Experimental results

Experiment gives YbPdCu4 a Sommerfeld coefficient of 199.8 mJ/(mol K²). Experiment gives Na0.3CoO2(H2O)1.3 (normal state, sample aged 5 days) a Sommerfeld coefficient of 15.7 mJ/(mol K²). Experiments find that C36Cs has a Sommerfeld coefficient of 7 mJ/(mol K²). Experiment gives UAl3 (powder, compacted powder, fit over 1.3 to 13 K) a Sommerfeld coefficient of 41.6 mJ/(mol K²). Experiments find that Nb0.5Ta0.5 has a Sommerfeld coefficient of 6.3 mJ/(mol K²). Experiments find that Ce3Bi4Pt3 (small-gap semiconductor, from extrinsic carriers) has a Sommerfeld coefficient of 9 mJ/(mol K²). Experiments find that La (P63/mmc, α, A3') has a Sommerfeld coefficient of 9.8 mJ/(mol K²). Experiments find that LaPd2Sb2 (P4/nmm, polycrystal, CaBe2Ge2 type) has a Sommerfeld coefficient of 6.9 mJ/(mol K²). Experiments find that Cu3Pd (disordered) has a Sommerfeld coefficient of 3.08 mJ/(mol K²). Experiments find that Mo0.95Re0.05 (bcc) has a Sommerfeld coefficient of 2.2 mJ/(mol K²). Experiment gives Cd a Sommerfeld coefficient of 0.674 mJ/(mol K²). Experiments find that CeIn3 (Pm-3m, AuCu3 type, approximate, low-temperature linear heat capacity) has a Sommerfeld coefficient of 130 mJ/(mol K²). Experiment gives UFe2Si2 (I4/mmm, ThCr2Si2 type) a Sommerfeld coefficient of 17.5 mJ/(mol K²). Experiment gives UPt3 (hexagonal, low temperature) a Sommerfeld coefficient of 432 mJ/(mol K²). Experiments find that Ta (normal state) has a Sommerfeld coefficient of 5.9 mJ/(mol K²). Experiment gives K a Sommerfeld coefficient of 2.1 mJ/(mol K²). Experiments find that Pd has a Sommerfeld coefficient of 10 mJ/(mol K²). Experiments find that Th has a Sommerfeld coefficient of 4.32 mJ/(mol K²). Experiment gives HfRh3 (annealed 3 h at 1700 C) a Sommerfeld coefficient of 10.16 mJ/(mol K²). Experiments find that CePt3Si (P4mm, CePt3B type, normal state) has a Sommerfeld coefficient of 390 mJ/(mol K²). Experiments find that Sn (low-temperature linear term, rough value) has a Sommerfeld coefficient of 1.84 mJ/(mol K²). Experiment gives Cu3Au (Fm-3m, disordered fcc (A1)) a Sommerfeld coefficient of 2.72 mJ/(mol K²). Experiment gives UBe13 (approximate value) a Sommerfeld coefficient of 700 mJ/(mol K²). Experiment gives CeAl2 (Fd-3m, cubic Laves) a Sommerfeld coefficient of 135 mJ/(mol K²).